Computed values

Y9Mg3C2 (P-3m1) by r2SCAN -> density of states at the Fermi level 0.92 per eV per atom
intermetallic Ti₅Nb₅Sn₆ (Amm2, #38) by r2SCAN -> density of states at the Fermi level 0.58 per eV per atom
Mg2Rh4Pt2B (I4/mmm) by r2SCAN -> density of states at the Fermi level 0.72 per eV per atom
Au₃SnSb (gold tin antimonide) (P2₁/m, #11) by r2SCAN+rVV10 -> density of states at the Fermi level 0.28 per eV per atom
BaCo₂AsP (I4mm, #107) by r2SCAN -> density of states at the Fermi level 0.50 per eV per atom
SrAg10Al2 (Fmmm) by r2SCAN -> density of states at the Fermi level 0.27 per eV per atom
FePd2Au3 (P-1) by r2SCAN -> density of states at the Fermi level 0.45 per eV per atom
Ba5Pb3 (I4/mcm) by r2SCAN -> density of states at the Fermi level 0.21 per eV per atom
RuSb₄ (ruthenium antimonide) (C2/c, #15) by r2SCAN+rVV10 -> density of states at the Fermi level 0.033 per eV per atom
LaAlSi₂ (lanthanum aluminum silicide) (Pnma, #62) by r2SCAN -> density of states at the Fermi level 0.43 per eV per atom
Y₂Ir₃PdSi₄ (yttrium iridium palladium silicide) (P4̄m2, #115) by r2SCAN -> density of states at the Fermi level 0.42 per eV per atom
Cs₃RbZn₂F₉ (cesium rubidium zinc fluoride) (P3̄m1, #164) by r2SCAN -> density of states at the Fermi level 0.30 per eV per atom
intermetallic Nb₂MnIr₅ (Amm2, #38) by r2SCAN -> density of states at the Fermi level 0.37 per eV per atom
ScRu₃B₄ (scandium ruthenium boride) (Cmcm, #63) by r2SCAN -> density of states at the Fermi level 0.31 per eV per atom
Cm₆ZrO₁₂ (R3̄, #148) by r2SCAN -> density of states at the Fermi level 0.35 per eV per atom
intermetallic ZrRhGa₄ (Cmcm, #63) by r2SCAN -> density of states at the Fermi level 0.34 per eV per atom